Calculated properties

NiCd7Si8As12P4 (P1) by B3LYP => ΔH_f -0.20 eV/atom